DFT results

AgGa₃Zr₂ (R3̄m, no. 166) / HSE06 hybrid DFT / theoretical band gap 0.00 eV
Ag₅Si (P6̄2m, no. 189) / HSE12s / theoretical band gap 0.00 eV
O₆PtSr₂Zr (I4/m, no. 87) / r2SCAN meta-GGA / theoretical band gap 1.96 eV
tetradymite (Bi₁₄S₈Te₁₃) / HSE06 hybrid DFT / theoretical band gap 0.83 eV
Cl₆KPb₂Tl (R3, no. 146), +1% biaxial strain parallel to (101̄0) / HSE06 hybrid DFT / theoretical band gap 3.89 eV
Ga₂InN₅Sc₂ (R3m, no. 160), at 1.5 GPa / r2SCAN meta-GGA / theoretical band gap 1.27 eV
MnO₅Se₂ (001) (C2/c, no. 15), film thickness 5.1 Å / HISS / theoretical band gap 4.98 eV
2H-LiSe₂Ta (P6₃/mmc, no. 194) / HSE06 hybrid DFT / theoretical band gap 1.04 eV
germanium(II) selenide (P6₃/mmc, no. 194) / HISS / theoretical band gap 0.00 eV; vs expt.: GeSe (orthorhombic): band gap 1.2 eV (approximate value)
Ag₅Cu₃ (Amm2, no. 38) / DFT (PBEsol) / theoretical band gap 0.00 eV
Bi₁₀Ca₂O₁₇ (Cm, no. 8) / HSE06 hybrid DFT / theoretical band gap 2.91 eV
Ca₂Pd₉Zr (P4/mmm, no. 123) / r2SCAN meta-GGA / theoretical band gap 0.00 eV
Sc4Al3 (P6/mmm) / TM / theoretical band gap 0.00 eV
double perovskite In₂MnNiO₆ (010), film thickness 10.6 Å / HSE06 hybrid DFT / theoretical band gap 2.68 eV
CdCsSe₃Sm (Cmcm, no. 63), r2SCAN+rVV10 optimized structure / LC-ωPBE (remark: 4f levels left out) / theoretical band gap 7.68 eV; vs expt.: band gap 2.47 eV (single crystal, (010) face)
manganese aluminum (I4₁/amd, no. 141) / r2SCAN meta-GGA / theoretical band gap 0.00 eV